{"formula": "Ni5PdAl6", "sg": "Cmmm", "xc": "r²SCAN", "cell volume V [Å³]": 292.3, "number of atoms in the cell": 24}
{"formula": "Cs3ClI2", "sg": "P-3m1", "xc": "r2SCAN+D4", "cell volume V (Z = 1) [Å³]": 313.4}
{"formula": "CoIrSb2Te2", "sg": "P21", "xc": "LDA+U", "cell volume V [Å³]": 245.1, "number of formula units Z": 2}
{"formula": "Hf4Mn2Ir4NiPtAl4", "sg": "I-42m", "xc": "r²SCAN", "cell volume V (32 atoms) [Å³]": 480.3, "volume per atom [Å³]": 15.01}
{"formula": "Ge5C3", "sg": "Pm", "xc": "PET-MAD-S 1.6 (machine-learned potential)", "cell volume V (Z = 1) [Å³]": 114.1}
{"formula": "BiMnO3", "sg": "C2/c", "xc": "LDA", "cell volume V [Å³]": 453.6, "number of formula units Z": 8, "volume per atom [Å³]": 11.34}
{"formula": "Ga3P2N", "sg": "Cc", "xc": "PBEsol", "cell volume V [Å³]": 400.5, "number of formula units Z": 4}
{"formula": "Ni2AlAs", "sg": "Pmc21", "xc": "AM05", "cell volume V (Z = 2) [Å³]": 104.1, "volume per atom [Å³]": 13.02}